Simulation summary

When B2 RuAl is calculated with DFT-PBE, the unit cell volume is 27.09 Å³ and the number of formula units Z is 1.

We ran AM05 on TaNbN2 in Imm2 and found that its volume of the unit cell is 85.56 Å³, its number of formula units Z is 2 and its volume per atom is 10.69 Å³.

When Na2TmWO4(PO4) in Ibca is calculated with DFT-r2SCAN, the cell volume (104 atoms) is 1459 Å³ and the volume per atom is 14.03 Å³.

We ran DFT-PBE on Sc2Hf2HO in P-4m2 and found that its unit cell volume is 105.5 Å³, its number of atoms in the cell is 6 and its volume per atom is 17.59 Å³.

When Sb2Se3 in P21/c is calculated with rVV10, the unit cell volume (Z = 4) is 588.3 Å³.

We ran PET-OMat-S (machine-learned potential) on Au4Sn in I4/m and found that its cell volume V is 191.9 Å³ and its number of formula units Z is 2.

When ordered ZnS0.5Te0.5 in P63mc is calculated with Stillinger-Weber (force field), the cell volume is 194.2 Å³ and the number of atoms in the cell is 8.

We ran DFT (LDA) on InTaO4 in F-43m and found that its volume of the unit cell is 693.8 Å³, its number of formula units Z is 4 and its volume per atom is 28.91 Å³.

When B2 ScAg in Pm-3m is calculated with DFT-r2SCAN, the volume of the unit cell (2 atoms) is 40.01 Å³.

When KCd6ScTe8 in P-3m1 is calculated with r²SCAN+rVV10, the unit cell volume (Z = 1) is 545.6 Å³ and the volume per atom is 34.10 Å³.

When Cu2Al2STe3 in C2 is calculated with DFT-r2SCAN, the unit cell volume is 397.3 Å³ and the number of formula units Z is 2.

We ran DFT-r2SCAN on La6BiO12 in R-3 and found that its conventional cell volume (hexagonal axes) is 943.9 Å³ and its number of atoms in the cell is 57.

We ran SevenNet-0 (machine-learned potential) on RbPrS2 in R-3m and found that its unit cell volume (hexagonal axes) is 364.9 Å³ and its number of atoms in the cell is 12.

We ran BEEF-vdW on Ag3InGa2Se6 in C2/m and found that its volume of the unit cell (Z = 2) is 540.0 Å³.

We ran DFT-r2SCAN on Ca3GaN3 in P63/m and found that its unit cell volume (Z = 2) is 223.7 Å³.

We ran DFT-PBEsol on SrAl2ZrO6 in P4/mmm and found that its unit cell volume (10 atoms) is 99.29 Å³ and its volume per atom is 9.929 Å³.